Simulation summary

monoclinic CoIr3Zr4 in Pm, No. 6 by r²SCAN+rVV10 → unit cell volume (8 atoms) 141.3 Å³
orthorhombic Cd3SSe2 in Cmc21, No. 36 by MACE-MPA-0 (machine-learned potential) → unit-cell volume 693.4 Å³, number of formula units Z 4
orthorhombic Ir3Rh3Ti2 in Pmmm, No. 47 by r2SCAN → unit-cell volume 112.8 Å³, number of formula units Z 1
LaIrPtAl2 in P4/nmm by r2SCAN → volume of the unit cell 191.5 Å³, number of atoms in the cell 10
orthorhombic AuBiCa2 in Cmcm, No. 63 by r2SCAN → cell volume V 498.6 Å³, number of formula units Z 4
hexagonal Ga2Rh3Sr in P6/mmm, No. 191 by PET-OMat-S (machine-learned potential) → unit cell volume 108.8 Å³, number of formula units Z 1
trigonal AgGaZn in P3m1, No. 156 by r²SCAN+D3(BJ)-ATM → volume of the conventional unit cell 48.09 Å³, number of formula units Z 1, volume per atom 16.03 Å³
monoclinic CGe3Si3Sn in Cm, No. 8 by PET-OMAD-S (machine-learned potential) → volume of the unit cell 308.9 Å³, number of formula units Z 2
rhombohedral AlAsIn3Sb3 in R3m, No. 160 by MACE-MPA-0 (machine-learned potential) → unit cell volume (hexagonal axes, 24 atoms) 789.5 Å³
rhombohedral C5HfSi4 in R3m, No. 160 by PBEsol → volume of the conventional unit cell (hexagonal axes, 30 atoms) 340.0 Å³
monoclinic AgAuO6P2 in C2, No. 5 by PBE → cell volume (Z = 4) 863.2 Å³
orthorhombic F5KTe in Pbcm, No. 57 by r2SCAN → unit cell volume (28 atoms) 485.0 Å³
TlAlS2 in I4/mcm by PET-OMat-S (machine-learned potential) → cell volume 417.7 Å³, number of atoms in the cell 16, volume per atom 26.11 Å³
α-CaF2 by PET-OMat-S (machine-learned potential) → unit cell volume (Z = 4) 167.9 Å³
tetragonal Co4F13Tl3 in I4/mmm, No. 139 by r2SCAN → volume of the conventional unit cell (Z = 2) 534.4 Å³
ZrTi3Pd12 in P-3m1 by SevenNet-l3i5 (machine-learned potential) → volume of the conventional unit cell 248.3 Å³, number of atoms in the cell 16